Calculated properties

## zinc blende GeSi in F-43m
r²SCAN+rVV10 results
elastic shear modulus: 64 GPa
elastic modulus: 154 GPa

## C6H12Cl6N8O2P6 in P-1
r²SCAN+rVV10 results
me* at 16° from [111]: 2.5 m0
me* at 15° from [1−11]: 5.4 m0
me* at 16° from [11−1]: 22 m0

## rutile GeO2, defect pair of a Ga-on-Ge substitution and a Ga-on-Ge substitution
hybrid DFT (HSE06) results
complex binding energy for EF at the VBM (energy cost of separating the pair): 0.24 eV
complex binding energy for EF at midgap (energy cost of separating the pair): -0.37 eV
complex binding energy for EF at the CBM (energy cost of separating the pair): -0.37 eV
complex binding energy for neutral pair from neutral constituents (energy cost of separating the pair): 0.24 eV

## SrCa8As6 in R-3, Se on As's site, in the growth that favours it most
r²SCAN+rVV10 with HSE06 band edges results
remark: further charges may be stable
formation energy with the Fermi level at midgap: 0.27 eV